* H<sub>2</sub>LiO<sub>4</sub>V [P2<sub>1</sub>, #4]: r2SCAN+rVV10 magnetic moment 0.00 μB/formula unit
* N<sub>3</sub>PaSi [Pnma, #62]: r²SCAN magnetic moment 0.00 μB/formula unit
* Bi<sub>15</sub>O<sub>56</sub>SbZr<sub>16</sub> [R-3m, #166]: r²SCAN magnetic moment 0.00 μB/formula unit
* HfZrCrN3 [P3m1]: DFT-LDA (remark: another spin order may be lower) magnetic moment 1.99 μB/formula unit
* KGdCuO3 [C2/m]: r2SCAN+U+rVV10 magnetic moment 0.00 μB/formula unit
* Cd<sub>2</sub>SSe [I4<sub>1</sub>/amd, #141]: r²SCAN magnetic moment 0.00 μB/formula unit
* γ-MnO2 [C2/m]: PBEsol+SOC (remark: not the ground state) magnetic moment 3.00 μB/formula unit
* K2Ag2SnSe4 [P2/c]: r2SCAN+rVV10 magnetic moment 0.00 μB/formula unit
* KNaLa2V2O8 [P21/m]: r²SCAN (remark: the magnetic order is undecided) magnetic moment 2.00 μB/formula unit
* Hf<sub>2</sub>S<sub>4</sub>Te<sub>2</sub>V [C2/m, #12]: MS-PBEl (remark: doubtful: the run may have ended in a false, metastable or unconverged electronic or spin state) magnetic moment 0.00 μB/formula unit
* MnTiO4 [I41md]: r2SCAN+U magnetic moment 0.00 μB/formula unit
* Co<sub>4</sub>NbNi [F-43m, #216]: r²SCAN magnetic moment 6.27 μB/formula unit
* Ac2AuIrO8 [P-1]: r²SCAN magnetic moment 0.00 μB/formula unit
* ZrV2Se4 [Cm]: r²SCAN magnetic moment 0.00 μB/formula unit
* BaO<sub>2</sub>Rb<sub>2</sub> [P-3m1, #164]: r2SCAN+rVV10 magnetic moment 0.00 μB/formula unit
* ThRu2B2 [Fddd]: r²SCAN magnetic moment 0.00 μB/formula unit
* FeNi<sub>2</sub>Pt [Pmm2, #25]: GGA-PBE (remark: another spin order may be lower) magnetic moment 4.74 μB/formula unit
* MgPt<sub>2</sub>Ti [P4/mmm, #123]: DFT-LDA magnetic moment 0.00 μB/formula unit
* Sr8CaAu6O12 [C2/m]: r²SCAN magnetic moment 0.00 μB/formula unit
* In<sub>2</sub>SrTl<sub>2</sub> [I4/mmm, #139]: r²SCAN magnetic moment 0.00 μB/formula unit
* LiO<sub>6</sub>Os<sub>2</sub>Rb<sub>2</sub> [R-3, #148]: DFT-LDA (remark: another spin order may be lower) magnetic moment 0.95 μB/formula unit
* NbFeIr2 [P4/mmm]: r²SCAN magnetic moment 0.00 μB/formula unit
* B<sub>7</sub>CuFe<sub>8</sub>Li<sub>16</sub>O<sub>32</sub> [C2, #5]: HSE (remark: the magnetic order is undecided) magnetic moment 8.00 μB/formula unit
* thortveitite-type Mn2P2O7 [C2/m]: DFT-LDA (remark: in its own antiferromagnetic order) magnetic moment 0.00 μB/formula unit
* zircon-type ytterbium vanadate: PBE0 magnetic moment 1.00 μB/formula unit
* barium hexafluoroantimonate [P-1, #2]: HSE06+D3 magnetic moment 0.00 μB/formula unit
* Cu<sub>6</sub>La<sub>4</sub>MnS<sub>10</sub> [P-1, #2]: optB86b-vdW magnetic moment 5.00 μB/formula unit
* CrGa<sub>2</sub>Sb<sub>2</sub> [Ibam, #72]: optB86b-vdW (remark: other calculations of this phase find no net moment) magnetic moment 1.93 μB/formula unit
* CNNpY [P4/nmm, #129]: r²SCAN magnetic moment 0.00 μB/formula unit
* KO<sub>2</sub>Rh [R-3m, #166]: r²SCAN magnetic moment 0.00 μB/formula unit
* In<sub>9</sub>La<sub>11</sub>Rh<sub>4</sub> [Cmmm, #65]: r²SCAN magnetic moment 0.00 μB/formula unit
* BaBe2(PO4)2 [P21/c]: r²SCAN magnetic moment 0.00 μB/formula unit